First-principles data

Ca2ZnIn2 (space group C2/m)
functional: r2SCAN meta-GGA
elastic constant (C11): 75.7 GPa
elastic constant (C12): 25.9 GPa
elastic constant (C13): 24.8 GPa
elastic constant (C22): 70.0 GPa
elastic constant (C23): 34.8 GPa
elastic constant (C33): 68.9 GPa

ordered CuBSe0.5S1.5 (space group C2)
functional: HSE06 hybrid DFT
formation energy: -0.40 eV per atom

Al2O3 with an In3Ca metal gate
functional: r2SCAN with HSE06 band edges
remark: a learned potential made the glass; doubtful
hole barrier: 4.922 eV

Ti4Pd3Zn2 (space group P-3m1)
functional: r2SCAN meta-GGA
unscreened plasma energy of free electrons: 2.62 eV
least unscreened plasma energy over polarisations: 2.33 eV
lowest plasmon: 13.42 eV
plasmonic quality −ε1/ε2 at 633 nm: 0.14
sunlight absorbed by an opaque piece: 43 %
daylight through a 10 nm film: 27 %

KIn2AlCl6 (space group P-3m1)
functional: r2SCAN+rVV10
field gradient Vzz (K): -2.37 ×10²¹ V/m²
field gradient's asymmetry (K): 0.00
quadrupole coupling size (K): 3.46 MHz
highest NQR line (K): 1.73 MHz
field gradient Vzz (In): -3.11 ×10²¹ V/m²
field gradient's asymmetry (In): 0.00

ZrTi2Pt4Sb4 (space group I-42m)
functional: GW (G₀W₀@r2SCAN)
calculated band gap: 1.19 eV

Mg5InGa6 (space group Immm)
functional: r2SCAN meta-GGA
interband ε2 (0.5 eV): 110
interband ε2 (0.75 eV): 53
interband ε2 (1 eV): 52
interband ε2 (1.25 eV): 32
interband ε2 (1.5 eV): 24
interband ε2 (2 eV): 23

FeCo3Al2 (space group P-3m1)
functional: r2SCAN meta-GGA
largest atomic moment: 2.90 μB
magnetisation: 0.88 T
size of the spin polarisation at Fermi level: 28 %
lead of parallel spins over the best other order: 59 meV per magnetic atom

BaCdAsF (space group P4/nmm)
functional: HSE06+SOC
undoped conductivity over relaxation time (900 K): 0.00045 ×10¹⁸ per Ω m s

NbV3Pt6Zn2 (space group I4mm)
functional: SevenNet-0 (machine-learned potential)
highest zone-centre vibration of the computed cell: 213.7 cm⁻¹
energy of mixing from V2Pt3Zn and Nb2Pt3Zn in the P4/mmm structure: 6.264 meV/atom

BaSr2Sb2 (space group P-3m1), at 300 K
functional: r2SCAN+rVV10
frequency below which heat is carried (50%): 36 cm-1
frequency below which heat is carried (90%): 76 cm-1

amorphous (HfO2)0.88(MgO)0.12
functional: r2SCAN+rVV10
remark: a learned potential made the glass
density: 8.929 g/cm³
Young's modulus: 146 GPa
mean coordination of the cations: 6.17
mean bond length: 2.098 Å
formation energy: -3.66 eV/atom

RbKMnBr4 (space group P2_1/m)
functional: r2SCAN+U+rVV10
field gradient Vzz (Rb): -1.50 ×10²¹ V/m²
field gradient's asymmetry (Rb): 0.22
quadrupole coupling size (Rb): 4.85 MHz
highest NQR line (Rb): 2.44 MHz
field gradient Vzz (K): -0.86 ×10²¹ V/m²
field gradient's asymmetry (K): 0.82

C6H24B2CrN2 (space group C2/c)
functional: r2SCAN+rVV10
field gradient Vzz (N): -7.32 ×10²¹ V/m²
field gradient's asymmetry (N): 0.06
quadrupole coupling size (N): 3.62 MHz
highest NQR line (N): 2.77 MHz
field gradient Vzz (Cr): 1.94 ×10²¹ V/m²
field gradient's asymmetry (Cr): 0.55

Ba3SrRh2O9 (space group P-3m1), at 3 GPa
functional: r2SCAN meta-GGA
density of states within about 0.4 eV of the Fermi level: 0.323 states/eV per atom
spin polarisation near the Fermi level: -91.87 %
largest spin moment on one atom: 1.109 μB

V6O7F5 (space group P1)
functional: r2SCAN+U
volume: 10.8 Å³ per atom

Nb5Rh (space group Cmmm)
functional: r2SCAN meta-GGA
elastic constant (C44): 54.2 GPa
elastic constant (C55): 42.7 GPa
elastic constant (C66): 97.6 GPa

Ca2Ti2SnO8 (space group C2/m)
functional: r2SCAN+D3(BJ)-ATM
hole mass (harmonic mean over directions): 2.494 m_e

Sn2IF3 (space group C222_1)
functional: r2SCAN meta-GGA
elastic constant (C44): 9.7 GPa
elastic constant (C55): 13.2 GPa
elastic constant (C66): 9.5 GPa

CuCdAlS3 (space group Cm), at 600 kelvin
functional: r2SCAN meta-GGA
frequency below which heat is carried in 100 nm grains (50%): 43 cm-1
frequency below which heat is carried in 100 nm grains (90%): 166 cm-1

Mg4ZrNb3N8 (space group R-3m), Pb substituting for Nb, 1 in 6
functional: SG4
remark: doubtful: it includes the strain energy of another functional's geometry
substitution energy: 6.46 eV

SrZr2N3 (10-11) surface (space group P6_3/mmc)
functional: r2SCAN meta-GGA
surface energy: 1.47 J/m²

Eu(HF2)2 (space group Fddd)
functional: r2SCAN meta-GGA
magnetisation: 0.94 T

Zn2TeO5 (space group P21)
functional: HSE06 hybrid DFT
calculated band gap: 2.74 eV

Li4HP5O15 (space group P-1)
functional: r2SCAN shifted to the HSE06 gap
refractive index at long wavelengths: 1.59
electronic permittivity: 2.52
refractive index at 589 nm: 1.60
birefringence at long wavelengths: 0.024
birefringence at 589 nm: 0.025
Abbe number: 87

NbRh3 on ZnO(0001)
functional: r2SCAN with HSE06 band edges
remark: this method failed its lab check
electron barrier: 0.25 eV
hole barrier: 2.25 eV

A15 wolfram, substitutional lutetium (12-fold site), 1-in-32 replacement
functional: DFT (PBEsol)
density of states within about 0.4 eV of the Fermi level: 0.534 states/eV per atom

NpBeP (space group P6_3/mmc)
functional: r2SCAN meta-GGA
absorption of a small sphere in water (400 to 700 nm): 17 μm²/μm³
absorption of a small sphere in water (700 to 1350 nm): 5.5 μm²/μm³

Na3PoF (space group Pm-3m)
functional: r2SCAN+SOC
valence spin splitting: 0.00 meV
valence spin splitting coefficient α: 0.00 eV Å
conduction spin splitting: 0.00 meV
conduction spin splitting coefficient α: 0.00 eV Å

HfSn2 (space group Cmcm)
functional: MS2
volume: 21.8 Å³ per atom

Mg5In6Ga (space group Immm)
functional: r2SCAN meta-GGA
formation energy: -0.10 eV per atom

Zr4Ag2O (space group Fd-3m), gap: HSE06, wavelength: 365, period: 100, width: 30, height: 150
functional: Meep, on r2SCAN
wire-grid extinction ratio at 365 nm: 28.9 dB
wire-grid transmittance at 365 nm: 66 %